Simulation summary

monoclinic AgBi2Se3Cl (P21/m), V_Bi, Wyckoff site 2e at 0.19, 0.25, 0.93, growth conditions giving the lowest defect formation energy by r²SCAN+rVV10 with HSE06 band edges => formation energy ΔEf with the Fermi level at the center of the bandgap 1.21 eV
orthorhombic CuNiSbS3 (P212121), Ni_Cu, in the growth environment that most promotes this defect by r²SCAN with HSE06 band edges => formation energy ΔEf with the Fermi level at the center of the bandgap 0.33 eV
tetragonal Na5Pr4Si4O16F (I-4), V_Si, in the growth environment that most promotes this defect by r²SCAN with HSE06 band edges => formation energy ΔEf with the Fermi level at the center of the bandgap 3.31 eV
monoclinic Li4SeO5 (C2/c), V_O, Wyckoff site 8f, x = 0.18, y = 0.33, z = 0.66, optimal growth conditions for forming this defect by r²SCAN with HSE06 band edges (remark: further charges may be stable) => formation energy ΔEf with the Fermi level at the center of the bandgap 1.82 eV
orthorhombic CdZn3O4 (Pmn21), Zn_Cd, in the growth environment that most promotes this defect by r²SCAN with HSE06 band edges (remark: Its formation energy is below zero at every Fermi level, so either the crystal takes up this defect in bulk, or a competing phase that would limit it isn't listed) => formation energy ΔEf with the Fermi level at the center of the bandgap -0.11 eV
dolomite-type MgSn(BO3)2, V_O, in the growth environment that most promotes this defect by r²SCAN with HSE06 band edges (remark: further charges may be stable) => formation energy ΔEf with the Fermi level at the center of the bandgap 2.75 eV
La2O2Se (P-3m1), interstitial H, in the growth that favours it most by r²SCAN with HSE06 band edges => formation energy ΔEf with the Fermi level at the center of the bandgap 1.21 eV
Zn2SeS (P-4m2), interstitial H, in the growth that favours it most by r²SCAN with HSE06 band edges => formation energy ΔEf with the Fermi level at the center of the bandgap 1.88 eV
monoclinic C11H13ClN2O2 (P21), V_N, Wyckoff position 2a at (0.15, 0.18, 0.61), chemical potentials set by the host's decomposition phases by r²SCAN+rVV10 with HSE06 band edges (remark: further charges may be stable) => formation energy ΔEf with the Fermi level at the center of the bandgap 2.67 eV
orthorhombic FeAs4 (C2221), V_Fe, in the growth environment that most promotes this defect by r²SCAN with HSE06 band edges (remark: further charges may be stable) => formation energy ΔEf with the Fermi level at the center of the bandgap 1.56 eV
monoclinic SrAl4O7 (C2/c), La_Sr, in the growth environment that most promotes this defect by r²SCAN with HSE06 band edges (remark: further charges may be stable) => formation energy ΔEf with the Fermi level at the center of the bandgap -1.11 eV
bismuthinite (Bi2S3) (Pnma), Cl_S, 4c site (0.21, 0.25, 0.31), most favorable growth conditions for this defect by r²SCAN+rVV10 with HSE06 band edges (remark: further charges may be stable) => formation energy ΔEf with the Fermi level at the center of the bandgap -0.37 eV
monoclinic In2Se3 (Cc), Fe_In, lattice site 4a (0.03 0.26 0.5), growth environment most favourable for its incorporation by r²SCAN+rVV10 with HSE06 band edges => formation energy ΔEf with the Fermi level at the center of the bandgap 0.46 eV
cubic MgTiIrAl (F-43m), V_Mg, in the growth environment that most promotes this defect by r²SCAN with HSE06 band edges (remark: further charges may be stable) => formation energy ΔEf with the Fermi level at the center of the bandgap -0.54 eV
CoP3 (Im-3), C on P's site, in the growth that favours it most by r²SCAN with HSE06 band edges => formation energy ΔEf with the Fermi level at the center of the bandgap 2.34 eV
tetragonal Ag2InGaSe4 (I-4), Ga_In, in the growth environment that most promotes this defect by r²SCAN+rVV10 with HSE06 band edges => formation energy ΔEf with the Fermi level at the center of the bandgap 0.05 eV
monoclinic La3SbO3 (C2/m), Mg_La, 4i site at (0.13, 0, 0.9), under the growth conditions most favorable for the defect by r²SCAN with HSE06 band edges (remark: further charges may be stable) => formation energy ΔEf with the Fermi level at the center of the bandgap 0.89 eV
rhombohedral CaSnO3 (R-3), Pm_Ca, in the growth environment that most promotes this defect by r²SCAN with HSE06 band edges (remark: further charges may be stable) => formation energy ΔEf with the Fermi level at the center of the bandgap -0.31 eV
monoclinic Cu2ZrTe3 (C2/m), Te_i, in the growth environment that most promotes this defect by r²SCAN+rVV10 with HSE06 band edges (remark: further charges may be stable) => formation energy ΔEf with the Fermi level at the center of the bandgap 1.66 eV
tetragonal ZnCN2 (I-42d), In_Zn, atomic chemical potentials pinned by the products of host decomposition by r²SCAN with HSE06 band edges => formation energy ΔEf with the Fermi level at the center of the bandgap 1.33 eV
triclinic Nb2Se9 (P-1), F_Se, 2i site at (0.23, 0.43, 0.09), under the growth conditions most favorable for the defect by r²SCAN+rVV10 with HSE06 band edges (remark: further charges may be stable) => formation energy ΔEf with the Fermi level at the center of the bandgap 0.63 eV
scheelite-type SrZnF4, Zn_Sr, in the growth environment that most promotes this defect by r²SCAN with HSE06 band edges (remark: further charges may be stable) => formation energy ΔEf with the Fermi level at the center of the bandgap 1.13 eV
cubic Y3Au3Bi4 (I-43d), V_Y, in the growth environment that most promotes this defect by r²SCAN+rVV10 with HSE06 band edges (remark: further charges may be stable) => formation energy ΔEf with the Fermi level at the center of the bandgap 1.62 eV
zincblende CdS, S_Cd, in the growth environment that most promotes this defect by r²SCAN with HSE06 band edges (remark: further charges may be stable) => formation energy ΔEf with the Fermi level at the center of the bandgap 2.17 eV